Within SevenNet-l3i5 (machine-learned potential), ordered Mg0.5Hg0.5Se0.75Te0.25 (P3m1) is found to have a unit cell volume (8 atoms) of 245.6 Å³.

Within r2SCAN meta-GGA, CoPt3Cu3 (R3m) is found to have a volume of the unit cell (hexagonal axes, Z = 3) of 281.1 Å³.

VN (P6_3/mmc) was studied in DFT (PBEsol), where its unit cell volume (Z = 2) equals 33.72 Å³.

Within PET-OMat-S (machine-learned potential), TiWN2 (P-6m2) is found to have a unit cell volume of 40.23 Å³ and a number of formula units Z of 1.

Within r2SCAN+rVV10, Zn2Sc2S5 (I4/mmm) is found to have a unit-cell volume of 340.2 Å³ and a number of formula units Z of 2.

Within PET-OMAD-S (machine-learned potential), Li2SiSe3 (Cmc2_1) is found to have a unit cell volume (24 atoms) of 542.2 Å³ and a volume per atom of 22.59 Å³.

Within DFT-LDA, Sc2Pt2BiSb (P-4m2) is found to have a unit-cell volume of 126.0 Å³ and a number of formula units Z of 1.

Within r2SCAN meta-GGA, Y3PdAl3Ge2 (P-62m) is found to have a volume of the conventional unit cell (Z = 1) of 178.6 Å³.

LaScS3 (Pnma) was studied in DFT (PBEsol), where its unit-cell volume (20 atoms) equals 439.7 Å³.

Within HSE06+D3, Bi2Ga4S9 (P21/m) is found to have a unit cell volume of 599.1 Å³ and a number of formula units Z of 2.

Within PET-OMat-S (machine-learned potential), SrTiO3 (Amm2) is found to have a unit cell volume (10 atoms) of 123.5 Å³ and a volume per atom of 12.35 Å³.

Within DFT (PBEsol), ordered HgS0.5Se0.5 (Pmn2_1) is found to have a unit cell volume of 217.8 Å³, a number of atoms in the cell of 8 and a volume per atom of 27.22 Å³.

Within r2SCAN+rVV10, Sc6CuSn2 (P-62m) is found to have a conventional cell volume (9 atoms) of 199.4 Å³.

Within r2SCAN+U, AgFe5O8 (R-3m) is found to have a unit cell volume (hexagonal axes, Z = 3) of 469.1 Å³ and a volume per atom of 11.17 Å³.

Zr2RhPd (Amm2) was studied in r2SCAN meta-GGA, where its cell volume equals 148.2 Å³ and its number of atoms in the cell equals 8.

Within PET-OMat-S (machine-learned potential), rock salt GaTe is found to have a unit-cell volume of 207.9 Å³, a number of formula units Z of 4 and a volume per atom of 25.98 Å³.

Ba2Hf2Ge3O12 (P2_1) was studied in r2SCAN meta-GGA, where its unit cell volume (76 atoms) equals 1125 Å³.

Ag3Cu9Sn4 (Pm) was studied in DFT (PBE), where its cell volume V equals 254.2 Å³, its number of atoms in the cell equals 16 and its volume per atom equals 15.89 Å³.

RbAgS4 (P2_12_12_1) was studied in r2SCAN+rVV10, where its cell volume V (Z = 4) equals 603.6 Å³.

Rh2IrAl (I4/mmm) was studied in r2SCAN meta-GGA, where its unit cell volume equals 110.1 Å³ and its number of formula units Z equals 2.

CsBaAs (P4/nmm) was studied in r2SCAN+rVV10, where its volume of the conventional unit cell equals 265.9 Å³, its number of atoms in the cell equals 6 and its volume per atom equals 44.32 Å³.

Within r2SCAN+U+rVV10, TiSnO2 (R-3m) is found to have a cell volume (hexagonal axes) of 169.4 Å³ and a number of formula units Z of 3.

Within GFN1-xTB (tight binding), Al4P3As (Amm2) is found to have a cell volume V of 342.7 Å³ and a number of formula units Z of 2.

RhPt2Cu5 (I4/mmm) was studied in r2SCAN meta-GGA, where its unit cell volume (16 atoms) equals 205.5 Å³ and its volume per atom equals 12.84 Å³.

BaCaCuAg (Amm2) was studied in DFT (PBEsol), where its conventional cell volume equals 227.7 Å³ and its number of atoms in the cell equals 8.

Cu5TeS4 (R-3m) was studied in r2SCAN+rVV10, where its unit-cell volume (hexagonal axes) equals 1080 Å³ and its number of formula units Z equals 6.

ZnGaPS (R3m) was studied in r2SCANh, where its volume of the unit cell (hexagonal axes) equals 478.6 Å³ and its number of atoms in the cell equals 24.

Within OFR2, InPbSb (P6_3mc) is found to have a conventional cell volume of 183.9 Å³ and a number of atoms in the cell of 6.

AuAlSe2 (Pmn2_1) was studied in PET-OMat-S+D3(BJ) (machine-learned potential), where its volume of the conventional unit cell (8 atoms) equals 185.8 Å³.

Sn3SSeTe (Cm) was studied in DFT (PBEsol), where its volume of the unit cell equals 322.0 Å³ and its number of formula units Z equals 2.

Within HSE06 hybrid DFT, Na4Li11Nb5O20 (I-4) is found to have a conventional cell volume of 977.6 Å³, a number of formula units Z of 2 and a volume per atom of 12.22 Å³.

NaCl-type ZrAs was studied in r2SCAN meta-GGA, where its cell volume V (Z = 4) equals 162.7 Å³.